Formula & Symmetry & Case & Theory & Remark & Result \\
\hline
ZnPtBa & P6$_3$/mmc & under uniaxial strain of +2% in the [11$\bar{2}$0] direction & r²SCAN & - & lowest optical phonon at the zone centre (negative if imaginary) 46.68 cm⁻¹ \\
CuNaO & I4/mmm & - & r²SCAN & - & electronic permittivity by r2SCAN 4.35 \\
IrEuGe$_2$ & Cmcm & - & r²SCAN & - & mean Bader charge (Eu) 1.42 e; mean Bader charge (Ir) -1.24 e; mean Bader charge (Ge) -0.09 e \\
Rh$_5$V$_4$Nb & P4/mmm & - & MACE-MPA-0 (machine-learned potential) & - & lowest optical phonon at the zone centre (negative if imaginary) 51.27 cm⁻¹ \\
Cd$_2$MgS$_3$ & Imm2 & - & HSE & - & calculated least direct gap 2.78 eV; calculated band gap with spin-orbit coupling 2.77 eV \\
Au6SnSb2 & Fdd2 & - & r²SCAN & - & electrons per atom (filled shells, Sb 5s) 1.8; band centre from the Fermi level (filled shells, Sb 5s) -9.58 eV; electrons per atom (filled shells, Sb 5p) 3.5; band centre from the Fermi level (filled shells, Sb 5p) -3.80 eV \\
K3In3Bi2 & Cmcm & - & r²SCAN & without spin-orbit coupling & calculated band gap 0.00 eV \\
IrSb$_2$ & P2$_1$/c & - & r²SCAN & - & mean Bader basin volume (Ir) 21.6 Å³; mean Bader basin volume (Sb) 22.8 Å³ \\
Ti$_6$O$_{11}$ & P$\bar{1}$ & - & r2SCAN+U & - & electrons per atom (filled shells, Ti 3d) 2.0; band centre from the valence band top (filled shells, Ti 3d) -5.49 eV; electrons per atom (filled shells, O 2p) 4.9; band centre from the valence band top (filled shells, O 2p) -5.35 eV \\
In$_2$Cu$_2$Sr & C2/m & - & r²SCAN & - & elastic constant (C46) 5.5 GPa \\
SnNi$_2$Sr$_2$Si$_3$ & Cm & under uniaxial strain of -1.5% in the [100] direction & MACE-MPA-0 (machine-learned potential) & - & volume 19.9 Å³/atom \\
TeS2 & Ama2 & - & HSE & - & calculated band gap 2.26 eV \\